Calculated properties

Crystal, Symmetry, Method, Result
rhombohedral Na6MoBr12, "R-3, #148", r2SCAN+rVV10, hole effective mass in the ab plane 4.8 mₑ; effective mass of holes in the c direction 2.1 mₑ
monoclinic V3O5F, "P2/m, #10", r2SCAN+U, hole effective mass along [010] 3.1 mₑ; hole mass along an axis tilted 17° from [101] 3.4 mₑ; hole mass 33° off the a-axis 12 mₑ
RbBeVSe3, Cmcm, r²SCAN, hole effective mass along [100] 0.39 mₑ; effective mass of holes in the c direction 2.1 mₑ
K2LiRhCl6, P-3m1, r2SCAN+rVV10, hole effective mass in the ab plane 4.2 mₑ; effective mass of holes in the c direction 2.8 mₑ